Computed values

We ran r²SCAN on Ca2Zn3GaGe4 (P-4m2) (remark: elastically unstable) and found that its density is 5.39 g/cm³.

We ran r²SCAN on Mg$_2$SnGeP$_4$ (I$\bar{4}$) and found that its density is 3.21 g/cm³, its energy above competing phases is 7 meV/atom and its cohesive energy is 3.42 eV/atom.

When TiV$_{12}$Al$_3$ (Pmmm) is calculated with r²SCAN, the density is 5.50 g/cm³.

We ran r2SCAN+U on FeRhO$_3$ (P6$_3$/mmc) and found that its density is 6.43 g/cm³ and its energy above competing phases is 15 meV/atom.

When beta-Bi$_2$O$_3$ is calculated with r²SCAN, the density is 8.89 g/cm³, the energy above competing phases is 10 meV/atom and the cohesive energy is 3.86 eV/atom. When Bi2O3 (P-421c) is measured, the density is 9.14 g/cm³ (β, tetragonal). When Bi2O3 (P21/c) is measured, the cohesive energy is 1735.6 kJ/mol, or 3.5977 eV per atom (298 K, standard enthalpy of atomisation).

When AlGe3O8 (Immm) is calculated with r²SCAN, the density is 5.54 g/cm³, the energy above competing phases is 80 meV/atom, the cohesive energy is 5.11 eV/atom and the states at Fermi level is 0.32 per eV per atom.

We ran r2SCAN+rVV10 on LiNO3 (R-3c) and found that its density is 2.48 g/cm³, its energy above competing phases is -278 meV/atom and its cohesive energy is 4.08 eV/atom. In the lab, it shows a density of 2.38 g/cm³ (298 K).

We ran r²SCAN on HfTa$_3$Ni$_2$ (Fmm2) and found that its density is 14.59 g/cm³, its energy above competing phases is 45 meV/atom, its cohesive energy is 6.84 eV/atom and its states at Fermi level is 0.99 per eV per atom.

When wurtzite ZnS (P6$_3$mc) is calculated with r2SCAN+rVV10, the density is 4.18 g/cm³, the energy above competing phases is -568 meV/atom and the cohesive energy is 3.35 eV/atom. As measured, it has a density of 4.09 g/cm³ (wurtzite 2H, X-ray density). As measured, ZnS (zinc blende, F-43m) has a cohesive energy of 3.16 eV per atom.

When ScZr$_2$In (I4/mmm) is calculated with r2SCAN+rVV10, the density is 6.38 g/cm³, the energy above competing phases is 31 meV/atom, the cohesive energy is 5.01 eV/atom and the states at Fermi level is 0.73 per eV per atom.

We ran r²SCAN on Au2SeS4 (P21/m) and found that its density is 5.64 g/cm³, its energy above competing phases is 77 meV/atom and its cohesive energy is 3.00 eV/atom.

We ran r²SCAN on WSi (P4/nmm) and found that its density is 12.55 g/cm³, its energy above competing phases is 6 meV/atom and its states at Fermi level is 0.19 per eV per atom.

When amorphous Sn67Ga27Zn6 oxide is calculated with r2SCAN+rVV10 (remark: a learned potential made the glass), the density is 6.278 g/cm³, the Young's modulus is 129.521 GPa, the mean coordination of the cations is 5.546, the mean bond length is 2.029 Å and the formation energy is -1.795 eV/atom.

When amorphous (TiO$_2$)$_{0.742}$(Al$_2$O$_3$)$_{0.182}$(Ta$_2$O$_5$)$_{0.075}$ is calculated with r2SCAN+rVV10 (remark: a learned potential made the glass), the density is 4.32 g/cm³.

When Sr$_7$PdSn$_8$O$_{24}$ (P4mm) is calculated with r2SCANh, the density is 6.43 g/cm³ and the energy above competing phases is 48 meV/atom.

When Fe$_3$Al$_2$Ge$_4$ (Cmcm) is calculated with r²SCAN, the density is 6.79 g/cm³ and the cohesive energy is 4.05 eV/atom.

When amorphous Sb24Se76 is calculated with r2SCAN+rVV10, the density is 4.839 g/cm³, the mean bond length is 2.554 Å and the formation energy is -0.062 eV/atom.

When Mo3ZrS6Te2 (Imm2) is calculated with r2SCAN+D3(BJ), the density is 5.499 g/cm³, the mean distance to the nearest neighbour is 2.478 Å, the lattice constant a is 3.346 Å, the lattice constant b is 25.66 Å, the lattice constant c is 5.814 Å and the mean distance from Mo to its 3 nearest neighbours is 2.413 Å.

When LuZr$_3$Al$_8$ (P3m1) is calculated with r²SCAN, the density is 5.133 g/cm³, the mean distance to the nearest neighbour is 2.782 Å, the lattice constant a is 5.304 Å, the lattice constant c is 8.822 Å and the mean distance from the Lu site to its 16 nearest neighbours is 3.174 Å.

When Pd$_3$Co$_2$ (Cmmm) is calculated with GGA-PBEsol, the density is 11.03 g/cm³, the mean distance to the nearest neighbour is 2.474 Å, the lattice constant a is 3.983 Å, the lattice constant b is 12.43 Å, the lattice constant c is 2.659 Å and the mean distance from the Pd site to its first shell of neighbours is 2.708 Å.

When Mo$_{54}$Ti$_{10}$W$_6$B$_{30}$ glass is calculated with r²SCAN (remark: a learned potential made the glass), the density is 8.98 g/cm³.

We ran r2SCAN+rVV10 on In$_2$S$_3$ (Cc) (NM calculation) and found that its density is 4.17 g/cm³ and its cohesive energy is 3.61 eV/atom. When In2S3 (I41/amd) is measured, the cohesive energy is 3.45 eV per atom (heats of formation). When In2S3 (β, I41/amd) is measured, the density is 4.63 g/cm³ (300 K).

When La$_6$IrTe$_5$ (C2/m) is calculated with r2SCAN+rVV10, the density is 6.93 g/cm³.

When VNiPd$_6$ (P4/mmm) is calculated with r²SCAN, the density is 10.8 g/cm³.